| Formula | Space group | Case | Method | Remark | Result |
|---|---|---|---|---|---|
| aluminum diboride | P6/mmm | +1% uniaxial strain along [1-100] | MS1 | - | density of electronic states g(E) within roughly 0.2 eV on either side of the Fermi level 0.128 states/eV per atom; energy relative to the unstrained structure 1.419 meV/atom; uniaxial stress (tension positive) 4.890 GPa |
| FeB-type titanium monosilicide | Pnma | - | r²SCAN+D3(BJ)-ATM | - | density of electronic states g(E) within roughly 0.2 eV on either side of the Fermi level 0.270 states/eV per atom |
| W₂RuCo₅ | Amm2 | -1.5% uniaxial strain along [010] | DFT-LDA | - | density of electronic states g(E) within roughly 0.2 eV on either side of the Fermi level 0.851 states/eV per atom; energy relative to the unstrained structure 3.946 meV/atom; uniaxial stress (tension positive) -7.608 GPa |
| Sc2Sn3N4 | P-3m1 | - | vdW-DF3-opt1 | - | density of electronic states g(E) within roughly 0.2 eV on either side of the Fermi level 0.140 states/eV per atom |
| CaRu₂GeAs | I4mm | - | r²SCAN-L | - | density of electronic states g(E) within roughly 0.2 eV on either side of the Fermi level 0.556 states/eV per atom |
| Mo | P63/mmc | - | LAK | - | density of electronic states g(E) within roughly 0.2 eV on either side of the Fermi level 1.027 states/eV per atom; Fermi velocity averaged over the Fermi surface 5.594 10⁵ m/s; energy relative to the body-centred cubic (bcc) structure 508.4 meV/atom |
| VPd | P4/mmm | (110) facet, 9.4 Å film | DFT (PBEsol) | - | density of electronic states g(E) within roughly 0.2 eV on either side of the Fermi level 1.239 states/eV per atom |
| LuNi2Si2 | I4/mmm | +2% uniaxial strain along [100] | vdW-DF-cx | - | density of electronic states g(E) within roughly 0.2 eV on either side of the Fermi level 0.590 states/eV per atom; energy relative to the unstrained structure 2.867 meV/atom; uniaxial stress (tension positive) 3.593 GPa |
| SiS | Cmc21 | +2% biaxial strain in the (010) plane | DFT-LDA | doubtful: the cell's symmetry or starting geometry may have kept it from a lower structure | density of electronic states g(E) within roughly 0.2 eV on either side of the Fermi level 0.059 states/eV per atom; energy relative to the unstrained structure 7.375 meV/atom; average in-plane stress (tensile positive) 2.316 GPa |
| SnVS₄ | P2/m | - | rVV10 | - | density of electronic states g(E) within roughly 0.2 eV on either side of the Fermi level 0.479 states/eV per atom; spin polarization near the Fermi level 59.54 %; Hill shear modulus 22.64 GPa; E_VRH 57.78 GPa; largest local magnetic moment (spin contribution) 0.781 Bohr magnetons; VRH Poisson's ratio 0.276 |
| Ti₂IrCu₅ | C222 | - | r2SCAN meta-GGA | - | density of electronic states g(E) within roughly 0.2 eV on either side of the Fermi level 0.482 states/eV per atom |
| NbW₂Mo₄ | C2/m | at 8 GPa | DFT-LDA | - | density of electronic states g(E) within roughly 0.2 eV on either side of the Fermi level 0.493 states/eV per atom |
| Rh3Co4Ti | Pmm2 | on the lattice of Rh3Co4Ni | r2SCAN meta-GGA | doubtful | density of electronic states g(E) within roughly 0.2 eV on either side of the Fermi level 0.978 states/eV per atom; spin polarization near the Fermi level -20.00 %; largest local magnetic moment (spin contribution) 1.962 Bohr magnetons |
| HfPd₂Se₆ | C2/m | on the lattice of PtPd2Se6 | rVV10 | - | density of electronic states g(E) within roughly 0.2 eV on either side of the Fermi level 0.411 states/eV per atom |
| Ta₅W₃ | P4/mmm | - | HSE06 hybrid DFT | - | density of electronic states g(E) within roughly 0.2 eV on either side of the Fermi level 0.726 states/eV per atom |
| Zr₄TaC₄ | I4/m | (100) facet, 10.9 Å film | HSE06 hybrid DFT | - | density of electronic states g(E) within roughly 0.2 eV on either side of the Fermi level 0.367 states/eV per atom |